Computed values

ordered CdSn<sub>0.5</sub>Ge<sub>0.5</sub>As<sub>2</sub> (#82) was studied in r2SCAN + SOC (remark: The undoped crystal's own electrons and holes change the coefficient by 10 μV/K or more up to 10¹⁸ per cm³ at 300 K, up to 10¹⁹ at 600 K and up to 10²⁰ at 900 K, and the second set's often at heavier doping and lower temperature too. Those values, of which some even have their sign reversed, hang on the gap, and on giving electrons and holes the same relaxation time. r2SCAN usually makes a gap too narrow. HSE06 gives these bands a gap of 0.39 eV), where its undoped conductivity over relaxation time (a, 300 K) equals 0.19 ×10¹⁸ per Ω m s, its undoped conductivity over relaxation time (a, 600 K) equals 0.70 ×10¹⁸ per Ω m s, its undoped conductivity over relaxation time (a, 900 K) equals 1.5 ×10¹⁸ per Ω m s, its undoped conductivity over relaxation time (c, 300 K) equals 0.29 ×10¹⁸ per Ω m s, its undoped conductivity over relaxation time (c, 600 K) equals 0.95 ×10¹⁸ per Ω m s and its undoped conductivity over relaxation time (c, 900 K) equals 1.9 ×10¹⁸ per Ω m s.

Within r2SCAN + SOC, Rb2GeSe3 (C2/m) is found to have a undoped conductivity over relaxation time (900 K) of 8.7e-05 ×10¹⁸ per Ω m s.

ordered Ba<sub>0.5</sub>Ca<sub>0.5</sub>Te<sub>2</sub> (#125) was studied in r2SCAN + SOC (remark: The undoped crystal's own electrons and holes change the coefficient by 10 μV/K or more up to 10¹⁹ per cm³ at 600 K and up to 10¹⁹ at 900 K, and the second set's often at heavier doping and lower temperature too. Those values, of which some even have their sign reversed, hang on the gap, and on giving electrons and holes the same relaxation time. r2SCAN usually makes a gap too narrow. HSE06 gives these bands a gap of 0.80 eV), where its undoped conductivity over relaxation time (300 K) equals 0.00049 ×10¹⁸ per Ω m s, its undoped conductivity over relaxation time (600 K) equals 0.13 ×10¹⁸ per Ω m s and its undoped conductivity over relaxation time (900 K) equals 1.0 ×10¹⁸ per Ω m s.

CaP (P-62m) was studied in r2SCAN + SOC (remark: The undoped crystal's own electrons and holes change the coefficient by 10 μV/K or more up to 10¹⁸ per cm³ at 600 K and up to 10¹⁹ at 900 K, and the second set's often at heavier doping and lower temperature too. Those values, of which some even have their sign reversed, hang on the gap, and on giving electrons and holes the same relaxation time. r2SCAN usually makes a gap too narrow. HSE06 gives these bands a gap of 0.97 eV), where its undoped conductivity over relaxation time (300 K) equals 2.2e-05 ×10¹⁸ per Ω m s, its undoped conductivity over relaxation time (600 K) equals 0.023 ×10¹⁸ per Ω m s and its undoped conductivity over relaxation time (900 K) equals 0.30 ×10¹⁸ per Ω m s.

Within HSE06 + SOC, Bi<sub>2</sub>OS<sub>2</sub> (#36) is found to have a undoped conductivity over relaxation time (900 K) of 0.0017 ×10¹⁸ per Ω m s.

hexagonal Pd<sub>2</sub>Ge (#189) was studied in r2SCAN + SOC (remark: The undoped crystal's own electrons and holes change the coefficient by 10 μV/K or more up to 10²¹ per cm³ at 300 K, up to 10²¹ at 600 K and up to 10²¹ at 900 K, and the second set's often at heavier doping and lower temperature too. Those values hang on the overlap, and on giving electrons and holes the same relaxation time. HSE06 gives these bands no gap), where its undoped conductivity over relaxation time (a, 300 K) equals 410 ×10¹⁸ per Ω m s, its undoped conductivity over relaxation time (a, 600 K) equals 410 ×10¹⁸ per Ω m s, its undoped conductivity over relaxation time (a, 900 K) equals 410 ×10¹⁸ per Ω m s, its undoped conductivity over relaxation time (c, 300 K) equals 590 ×10¹⁸ per Ω m s, its undoped conductivity over relaxation time (c, 600 K) equals 590 ×10¹⁸ per Ω m s and its undoped conductivity over relaxation time (c, 900 K) equals 580 ×10¹⁸ per Ω m s.

Within r2SCAN + SOC, Ba2ZrTiS6 (R-3m) (remark: The undoped crystal's own electrons and holes change the coefficient by 10 μV/K or more up to 10¹⁸ per cm³ at 300 K, up to 10¹⁹ at 600 K and up to 10²⁰ at 900 K, and the second set's often at heavier doping and lower temperature too. Those values, of which some even have their sign reversed, hang on the gap, and on giving electrons and holes the same relaxation time. r2SCAN usually makes a gap too narrow. HSE06 gives these bands a gap of 0.64 eV) is found to have a undoped conductivity over relaxation time (300 K) of 0.040 ×10¹⁸ per Ω m s, a undoped conductivity over relaxation time (600 K) of 0.54 ×10¹⁸ per Ω m s and a undoped conductivity over relaxation time (900 K) of 1.7 ×10¹⁸ per Ω m s.

SrLaCuTe2S (Cmcm) was studied in r2SCAN + SOC (remark: The undoped crystal's own electrons and holes change the coefficient by 10 μV/K or more up to 10¹⁸ per cm³ at 900 K, and the second set's often at heavier doping and lower temperature too. Those values hang on the gap, and on giving electrons and holes the same relaxation time. r2SCAN usually makes a gap too narrow. HSE06 gives these bands a gap of 1.07 eV), where its undoped conductivity over relaxation time (a, 600 K) equals 0.0017 ×10¹⁸ per Ω m s, its undoped conductivity over relaxation time (a, 900 K) equals 0.052 ×10¹⁸ per Ω m s, its undoped conductivity over relaxation time (b, 600 K) equals 0.00095 ×10¹⁸ per Ω m s, its undoped conductivity over relaxation time (b, 900 K) equals 0.028 ×10¹⁸ per Ω m s, its undoped conductivity over relaxation time (c, 600 K) equals 0.00050 ×10¹⁸ per Ω m s and its undoped conductivity over relaxation time (c, 900 K) equals 0.015 ×10¹⁸ per Ω m s.

Within r2SCAN + SOC, ordered CuGa<sub>0.5</sub>Al<sub>0.5</sub>S<sub>2</sub> (#82) is found to have a undoped conductivity over relaxation time (900 K) of 0.00017 ×10¹⁸ per Ω m s.

Within HSE06 + SOC, Ba<sub>4</sub>O<sub>3</sub> (#215) is found to have a undoped conductivity over relaxation time (300 K) of 0.0011 ×10¹⁸ per Ω m s, a undoped conductivity over relaxation time (600 K) of 0.22 ×10¹⁸ per Ω m s and a undoped conductivity over relaxation time (900 K) of 1.6 ×10¹⁸ per Ω m s.

Li4SrP2 (R-3m) was studied in r2SCAN + SOC, where its undoped conductivity over relaxation time (a, 900 K) equals 0.0026 ×10¹⁸ per Ω m s and its undoped conductivity over relaxation time (c, 900 K) equals 0.0025 ×10¹⁸ per Ω m s.

Within HSE06 + SOC, ZrSn2Se4 (Pbam) is found to have a undoped conductivity over relaxation time (a, 600 K) of 0.00063 ×10¹⁸ per Ω m s, a undoped conductivity over relaxation time (a, 900 K) of 0.022 ×10¹⁸ per Ω m s, a undoped conductivity over relaxation time (b, 600 K) of 0.00022 ×10¹⁸ per Ω m s, a undoped conductivity over relaxation time (b, 900 K) of 0.0085 ×10¹⁸ per Ω m s, a undoped conductivity over relaxation time (c, 600 K) of 0.0014 ×10¹⁸ per Ω m s and a undoped conductivity over relaxation time (c, 900 K) of 0.060 ×10¹⁸ per Ω m s.